Computed values

compound; space group; functional; remark; result
Ca2InPN4; Pmn21; HSE; -; unit cell volume (16 atoms) 228.0 Å³
SrCoMnThO6; P-1; r²SCAN+U; -; "unit cell volume 235.6 Å³; number of formula units Z 2"
FePb2TaO6; Fm-3m; PET-OMat-S (machine-learned potential); not the ground state; unit cell volume (40 atoms) 506.6 Å³
AgCuCdSnSeS3; P1; r²SCAN; -; "unit cell volume 188.7 Å³; number of formula units Z 1; volume per atom 23.58 Å³"
PtPb; P63/mmc; DFT-LDA; -; "unit cell volume 85.68 Å³; number of atoms in the cell 4"
Pb3CdSn2S6; C2/m; GGA-PBEsol; -; "unit cell volume 581.3 Å³; number of atoms in the cell 24; volume per atom 24.22 Å³"
Rh5Ge3; Pbam; r²SCAN; -; "unit cell volume 226.8 Å³; number of formula units Z 2; volume per atom 14.18 Å³"
WSiC2; P3m1; PET-OMat-S (machine-learned potential); -; "unit cell volume 93.43 Å³; number of atoms in the cell 8; volume per atom 11.68 Å³"
Cu2ZnSiS4; Pnma; r²SCAN+rVV10; -; "unit cell volume 578.6 Å³; number of atoms in the cell 32"
KCuSi2; P4/mmm; GGA-PBEsol; -; "unit cell volume 157.6 Å³; number of formula units Z 1"
Al4BAs5; I-4m2; r²SCAN; -; "unit cell volume 419.5 Å³; number of atoms in the cell 20; volume per atom 20.97 Å³"
Sr3YAlNb4SiO14; P21; r²SCAN; -; "unit cell volume 632.6 Å³; number of atoms in the cell 48; volume per atom 13.18 Å³"